First-principles data

With vdW-DF2, we obtain for Pt3Ni2 (space group No. 2) (spins ferromagnetic) (remark: doubtful: it includes the strain energy of another functional's geometry) a formation enthalpy of 0.1 eV atom⁻¹.
Calculations on electrons in HgIn4As4Se (space group No. 160) with HSE06 with spin–orbit coupling yield a thermoelectric power at 600 K and a carrier density of 1e+18 cm⁻³ of -151 uV/K and a thermoelectric power at 600 K and a carrier density of 1e+19 cm⁻³ of -66 uV/K.
Calculations on GdMnRuSn2 (space group No. 119) with PET-OMat-S (machine-learned potential) yield an atomic volume of 21 Å³ per atom.
With r²SCAN, we obtain for KYSiS4 (space group No. 4) (remark: signs depend on the cell's orientation) a piezoelectric polarisation per unit strain, e34 of -0.07 C/m² and a piezoelectric polarisation per unit strain, e36 of 0.03 C/m².
Calculations on amorphous Ni62N23Mo15 with r²SCAN (remark: a learned potential made the glass) yield a ρ of 8.312 g/cc, a ⟨CN⟩ of 10.113, a bond length averaged over all bonds of 2.436 angstrom and a formation energy relative to the pure elements of 0.053 eV atom⁻¹.
With r2SCAN+rVV10, we obtain for cubic HfN(100) on cubic In2O3(100) a shortest interatomic distance across the interface of 1.86 angstrom.
With r²SCAN, we obtain for Y5TaRu6 (space group No. 71) an interband part of Im ε(ω) at a photon energy of 3 eV of 13 and an interband part of Im ε(ω) at a photon energy of 5 eV of 10.
With GGA-PBEsol, we obtain for Ga2Al8P4SbAs5 (space group No. 5) an atomic volume of 22 Å³ per atom.